DFT results

We ran r2SCAN on TaRh₂ [Pnma] and found that its ΔE_hull is 12 meV/atom, its cohesive energy (E_coh) is 6.90 eV atom⁻¹, its DOS at the Fermi level is 0.43 per eV per atom, its γ_bare is 3.03 mJ/(mol K²), its volumetric mass density is 14.16 g/cm3 and its E_form (SOC) is -0.625 eV atom⁻¹.
When Ba₅Ir₂O₁₀ [C222₁] is calculated with r2SCAN, the CV at 50 K is 112 J/(mol K), the CV at 100 K is 207 J/(mol K), the CV at 200 K is 309 J/(mol K), the CV at 298 K is 359 J/(mol K), the CV at 600 K is 405 J/(mol K) and the CV at 1000 K is 416 J/(mol K).